Crystal  Functional  Remark  Bulk static εr of the film material along the surface normal  Bulk high-frequency dielectric constant of the film material along the film normal
X₁-La₂SiO₅(010)/cubic HfN(100)  r2SCAN+rVV10  this method missed its lab check  14.5  3.65